r²SCAN predicts that cubic Be4B6O13 [I-43m, No. 217] has a shear modulus of 148 GPa and a Young's modulus of 360 GPa. r2SCAN+rVV10 predicts that cubic PbAg6Br8 [Fm-3m, No. 225] has a shear modulus of 10 GPa and a Young's modulus of 28 GPa. r²SCAN gives tetragonal Fe4CaRbAs4 [P4/mmm, No. 123] a shear modulus of 23.8 GPa, a Young's modulus of 61.0 GPa, a Poisson ratio of 0.28, a density of 5.23 g/cm³, a hydrostatic bulk modulus of 46.2 GPa and a universal anisotropy index of 0.55. r²SCAN predicts that rhombohedral Zr9Hf3O4 [R32, No. 155] has a shear modulus of 71 GPa and a Young's modulus of 182 GPa. r²SCAN gives rhombohedral Ba7NbB6O18 [R-3, No. 148] a shear modulus of 29.3 GPa, a Young's modulus of 76.3 GPa, a Poisson ratio of 0.30, a density of 4.89 g/cm³, a hydrostatic bulk modulus of 62.1 GPa and a universal anisotropy index of 0.21. r²SCAN gives monoclinic MoLaBO6 [P2_1/c, No. 14] a shear modulus of 37 GPa and a Young's modulus of 100 GPa. r²SCAN gives hexagonal In3AgPd2Y3 [P-62m, No. 189] a shear modulus of 38.0 GPa, a Young's modulus of 99.7 GPa, a Poisson ratio of 0.31, a density of 7.76 g/cm³, a hydrostatic bulk modulus of 88.1 GPa and a universal anisotropy index of 0.99. r²SCAN gives Zr3AuC [Cmcm] a shear modulus of 72.8 GPa, a Young's modulus of 188 GPa, a Poisson ratio of 0.29, a density of 8.83 g/cm³, a hydrostatic bulk modulus of 148 GPa and a universal anisotropy index of 0.19.